First-principles data

Q: What does HSE06+SOC give for n-type carriers in potassium palladium carbide (K2PdC2) [P-3m1]?
A: The peak thermoelectric power factor per relaxation time at 300 K is 9.7 ×10¹⁰ W/(m K² s), the peak thermoelectric power factor per relaxation time at 600 K is 26 ×10¹⁰ W/(m K² s) and the peak thermoelectric power factor per relaxation time at 900 K is 44 ×10¹⁰ W/(m K² s).

Task: estimate the DFT (r2SCAN) result for Fe4CoSiB2 [I4/mcm].
Answer: density ρ 7.10 g/cm3, decomposition energy ΔEd (compound minus competing phases) 82 meV/atom, E_coh 5.28 eV per atom and density of states at the Fermi energy 0.73 per eV per atom

Q: What does DFT (r2SCAN) give for a 2D sheet of hafnium titanium tin sulfide (Hf2TiSnS8) [C2/m] (1L nanosheet)?
A: The surface ionisation energy is 6.7 eV.

Task: estimate the DFT (r2SCAN) result for the (0001) surface of RbBaI3 [R-3].
Answer: specific surface energy 0.1 J/m^2

Q: What does MVS give for Y2Ni8SiGe [Immm]?
A: The electronic density of states near the Fermi level (within about 0.4 eV) is 0.642 states/eV per atom.

Task: estimate the DFT (r2SCAN) result for palladium gallium germanide (Pd8GaGe2) [C2/m].
Answer: shear modulus G 31.2 GPa, elastic modulus (E) 87.8 GPa, transverse contraction ratio 0.41, density ρ 10.7 g/cm3, bulk modulus 157 GPa and universal anisotropy index A^U 0.90

Q: What does SevenNet-0 (machine-learned potential) give for a neutral Mg vacancy defect (VMg) (site 3 of 3) in Mg5CuZn4 intermetallic [P4/mmm] (supercell size: 40 atoms, reference: pure elements)?
A: The ΔEf is 0.5 eV.

Q: What does r2SCAN+rVV10 give for 89.5TiO2–5.3Sc2O3–5.3ZrO2 glass (mol%) (remark: a learned potential made the glass; this method failed its lab check; its conductivities tend to be low)?
A: The kAF (T = 600 K) is 1.46 W m-1 K-1.

Task: estimate the DFT (r2SCAN) result for silver copper fluoride (AgCuF3) [P63/mmc].
Answer: calculated energy gap 0.8 eV

Task: estimate the DFT (r2SCAN) result for Y3MnPt12 intermetallic [P4/mmm].
Answer: calculated energy gap 0.0 eV

Task: estimate the r2SCAN+U result for strontium calcium manganese oxide (Sr3CaMnO6) [R-3c] (remark: without LO-TO splitting).
Answer: highest phonon wavenumber at q = 0 (without LO–TO splitting) 582 cm-1

Task: estimate the r2SCAN+rVV10 result for HgZnSe2 [P-4m2] (at 300 K).
Answer: upper cut-off frequency enclosing 50% of the integrated spectral thermal conductivity κ(ω) for 100 nm grains 55 cm-1 and upper cut-off frequency enclosing 90% of the integrated spectral thermal conductivity κ(ω) for 100 nm grains 107 cm-1

Task: estimate the hybrid DFT (HSE06) result for a (110)-oriented thortveitite-type manganese(II) pyrovanadate surface (O-terminated, with O and Mn beneath, from the bulk band edges).
Answer: surface EA 4.5 eV
Measurements on Mn2V2O7 (phase not stated) find a surface electron affinity of 3.9 eV (film, n-type, undoped, UPS and optical gap).

Q: What does DFT (r2SCAN) give for Ba3ZnGa2 intermetallic [Cmmm]?
A: The principal EFG component Vzz at the Zn site is 0.86 ×10²¹ V/m², the EFG asymmetry parameter η at the Zn site is 0.19, the magnitude of CQ(Zn) is 2.54 MHz, the highest ν_NQR(Zn) is 0.756 MHz, the principal EFG component Vzz at the Ga site is 0.70 ×10²¹ V/m² and the EFG asymmetry parameter η at the Ga site is 0.52.

Task: estimate the optB86b-vdW result for Bi at the Nb position (BiNb) in Hf2NbS3Te3 [P3m1] (1 out of 4).
Answer: electronic density of states near the Fermi level (within about 0.4 eV) 0.368 states/eV per atom

Q: What does hybrid DFT (HSE06) give for Mn2HfF8 [C2/m]?
A: The calculated minimum direct band gap is 5.88 eV and the calculated energy gap including spin-orbit interaction is 5.81 eV.

Q: What does DFT (r2SCAN) give for Y2IrZn16 intermetallic [R3m]?
A: The ħω_p is 3.17 eV, the root-mean-square Fermi velocity is 3.77 ×10⁵ m/s, the ρ0 × λ is 21.1 ×10⁻¹⁶ Ω m², the smallest principal plasma frequency is 2.98 eV, the largest principal value of ωp is 3.52 eV and the product of bulk resistivity and mean free path (ρ0λ) along the optimal axis is 18.0 ×10⁻¹⁶ Ω m².

Q: What does r2SCAN+rVV10 give for F-43m AlSb(110) on P-4m2 InGaSb2(100) [zincblende (110)], fit 3?
A: The interfacial separation energy per unit area is 0.85 J/m^2, the distance between the closest film and substrate atoms is 2.51 Å and the interface dipole is 0.01 eV.

Q: What does r2SCAN with HSE06 band edges give for B vacancy in cristobalite-type BAsO4 [I-4] (remark: further charges may be stable)?
A: The (2+/1+) double donor level above the valence band is 0.42 eV, the (2+/1+) double donor level below the conduction band is 6.44 eV, the (1+/0) donor level above the valence band is 2.34 eV, the (1+/0) donor level below the conduction band is 4.52 eV, the (0/1−) acceptor level above the valence band is 3.19 eV and the (0/1−) acceptor level below the conduction band is 3.67 eV.

Task: estimate the DFT (r2SCAN) result for potassium yttrium oxide (KYO2) [R-3m] (T = 600 K).
Answer: median phonon group velocity (heat-carrying modes, minimum-κ direction) 2.3 km/s and median relaxation time of heat-carrying phonons along the lowest-κ direction 4.5 ps

Q: What does DFT (r2SCAN) give for Zr2PdCu [P4/mmm]?
A: The volume-specific absorption cross-section σ_abs/V of a small sphere in H₂O (400–700 nm) is 26 μm²/μm³ and the volume-specific absorption cross-section σ_abs/V of a small sphere in H₂O (700–1350 nm) is 5.3 μm²/μm³.

Task: estimate the DFT (r2SCAN) result for a neutral Ni vacancy defect (VNi) (site 2 of 3) in Mg2LaNi9 intermetallic [R-3m] (periodic cell with 36 atoms).
Answer: electronic density of states near the Fermi level (within about 0.4 eV) 0.901 states/eV per atom, spin polarization around the Fermi energy -43.33 %, total spin moment per cell 8.792 Bohr magnetons and maximum local spin moment 0.484 Bohr magnetons

Q: What does DFT (r2SCAN) give for thallium chromium titanium sulfide (Tl2CrTi2S6) [P-1]?
A: The principal EFG component Vzz at the Ti site is 1.74 ×10²¹ V/m², the EFG asymmetry parameter η at the Ti site is 0.88, the magnitude of CQ(Ti) is 10.4 MHz and the highest ν_NQR(Ti) is 2.04 MHz.

Q: What does r2SCAN shifted to the HSE06 gap give for lanthanum magnesium zirconium oxide (La2MgZrO6) [P21/c]?
A: The refractive index at 589 nm at 23° to the c axis is 2.04, the refractive index at 589 nm for light polarized along b is 2.06 and the real part of the refractive index at 589 nm with the electric field 11° off the a axis is 2.08.

Q: What does DFT (r2SCAN) give for Pd2Pt3Ga8 intermetallic [Cmmm]?
A: The calculated energy gap including spin-orbit interaction is 0.00 eV.

Task: estimate the r2SCAN+rVV10 result for Nb5Te4 [I4/m].
Answer: incompressibility 95 GPa

Q: What does hybrid DFT (HSE06) give for K2VTe3O12 [R-3m]?
A: The calculated minimum direct band gap is 2.67 eV and the calculated energy gap including spin-orbit interaction is 2.64 eV.

Q: What does DFT (r2SCAN) give for radium bismuth niobium oxide (Ra2BiNbO6) [R-3]?
A: The volume is 16 Å3/atom.

Task: estimate the r2SCAN+rVV10 result for Eu2TeI2 [P-3m1].
Answer: spontaneous magnetization 0.82 T

Task: estimate the LDA+U result for La2FeCoO6 [R-3] (-2.25% uniaxial strain along [0001]).
Answer: magnetization M 0.5 μB/atom

Q: What does DFT (r2SCAN) give for Mg3CuAg2 intermetallic [P4/mmm]?
A: The dNN(Mg–Cu) is 2.73 Å and the dNN(Mg–Ag) is 2.85 Å.

Q: What does DFT (r2SCAN) give for thorium silver phosphide (ThAg2P2) [P-3m1]?
A: The F_vib including zero-point energy at 50 K is 28 meV/atom, the F_vib including zero-point energy at 100 K is 22 meV/atom, the F_vib including zero-point energy at 200 K is -1 meV/atom, the F_vib including zero-point energy at 298 K is -35 meV/atom, the F_vib including zero-point energy at 600 K is -182 meV/atom and the F_vib including zero-point energy at 1000 K is -437 meV/atom.